Calculated properties

| crystal | space group | functional | unit cell volume [Å³] | number of atoms in the cell |
|---|---|---|---|---|
| IrNi$_2$Ta$_2$ | P4/mbm | r2SCAN | 139.8 | 10 |